Simulation summary

Compound & Symmetry & System & Functional & Remark & Result \\
\hline
GaAl3Sb4 & P-43m & Ga vacancy & r2SCAN+rVV10 with HSE06 band edges & further charges may be stable & 0–0 transition energy for hole capture starting from charge state -2 0.57 eV; structural relaxation energy after a defect of charge -2 captures a hole 0.09 eV; ⟨ħω⟩ (h⁺ capture, initial q = -2) 21 meV; lower-bound Huang-Rhys factor for capture of a hole by the defect with charge -2 4.3; classical NMP hole-capture barrier (initial charge state -2) 0.61 eV; emission peak energy for radiative hole capture in charge state -2 0.47 eV \\
HoTaO4 & C2/c & Ho on Ta's site & r2SCAN with HSE06 band edges & further charges may be stable & zero-phonon line for electron capture in charge state -1 4.13 eV; reorganization energy for electron capture by the q = -1 defect 1.11 eV; mean phonon energy ħω for electron capture at q = -1 47 meV; Huang–Rhys factor S (lower bound, electron capture, q = -1) 23.8; classical barrier height E_b for radiationless electron capture at defect charge -1 2.05 eV; vertical emission energy for radiative electron capture by the -1 state 3.02 eV \\
magnesium titanium oxide Mg2TiO4 & P4122 & F_{O}, site 8d at 0.03 0.26 0.75 & r2SCAN with HSE06 band edges & further charges may be stable & 0–0 transition energy for hole capture starting from charge state 0 3.93 eV; structural relaxation energy after a defect of charge 0 captures a hole 1.12 eV; ⟨ħω⟩ (h⁺ capture, initial q = 0) 73 meV; lower-bound Huang-Rhys factor for capture of a hole by the defect with charge 0 15.3; classical NMP hole-capture barrier (initial charge state 0) 1.75 eV; emission peak energy for radiative hole capture in charge state 0 2.81 eV \\
CH10AlFN2O6P2 & Cmcm & S_{F} & r2SCAN+rVV10 with HSE06 band edges & - & zero-phonon line for electron capture in charge state 0 3.69 eV \\
Tb3WO9B & P63 & Be_{B} & r2SCAN with HSE06 band edges & - & zero-phonon line for electron capture in charge state 0 3.61 eV; reorganization energy for electron capture by the q = 0 defect 1.44 eV; mean phonon energy ħω for electron capture at q = 0 61 meV; Huang–Rhys factor S (lower bound, electron capture, q = 0) 23.5; classical barrier height E_b for radiationless electron capture at defect charge 0 0.82 eV; vertical emission energy for radiative electron capture by the 0 state 2.17 eV \\
2H-GaP & - & Sn_{Ga} & r2SCAN with HSE06 band edges & - & 0–0 transition energy for hole capture starting from charge state 0 1.93 eV; structural relaxation energy after a defect of charge 0 captures a hole 0.14 eV; ⟨ħω⟩ (h⁺ capture, initial q = 0) 37 meV; lower-bound Huang-Rhys factor for capture of a hole by the defect with charge 0 3.8; classical NMP hole-capture barrier (initial charge state 0) 5.66 eV; emission peak energy for radiative hole capture in charge state 0 1.79 eV \\
Hg3Se2Cl2 & I213 & H_{i} & r2SCAN+rVV10 with HSE06 band edges & - & 0–0 transition energy for hole capture starting from charge state -1 2.01 eV; structural relaxation energy after a defect of charge -1 captures a hole 0.94 eV; ⟨ħω⟩ (h⁺ capture, initial q = -1) 23 meV; classical NMP hole-capture barrier (initial charge state -1) 0.30 eV; emission peak energy for radiative hole capture in charge state -1 1.07 eV; luminescence band width at 300 K for capture of a hole by the defect with charge -1 0.54 eV \\
WO8P2 & C2/m & Cl_{O}, site 4i at 0.01 0 0.76 & r2SCAN+rVV10 with HSE06 band edges & further charges may be stable & 0–0 transition energy for hole capture starting from charge state 0 2.52 eV; structural relaxation energy after a defect of charge 0 captures a hole 0.72 eV; ⟨ħω⟩ (h⁺ capture, initial q = 0) 110 meV; lower-bound Huang-Rhys factor for capture of a hole by the defect with charge 0 6.6; classical NMP hole-capture barrier (initial charge state 0) 1.13 eV; emission peak energy for radiative hole capture in charge state 0 1.80 eV \\